Compound, Symmetry, Case, Theory, Remark, Result
Hf2RuPdBi2, I-42d, "Hf vacancy, in the growth that favours it most", r²SCAN with HSE06 band edges, further charges may be stable, "formation energy (charge +2, Fermi level at VBM) 3.49 eV; formation energy (charge +1, Fermi level at VBM) 3.18 eV; formation energy (charge 0, Fermi level at VBM) 2.70 eV; formation energy (charge -1, Fermi level at VBM) 2.79 eV; formation energy (charge -2, Fermi level at VBM) 3.01 eV; formation energy (charge -3, Fermi level at VBM) 3.35 eV"
yttrium pentaphosphide, "P21/m, No. 11", "S at the P position (S_P), Wyckoff 4f, x = 0.29, y = 0.53, z = 0.4, most favourable chemical potentials for this defect", r²SCAN with HSE06 band edges, further charges may be stable, "formation energy (charge +1, Fermi level at VBM) 0.78 eV; formation energy (charge 0, Fermi level at VBM) 1.45 eV; formation energy (charge -1, Fermi level at VBM) 2.84 eV"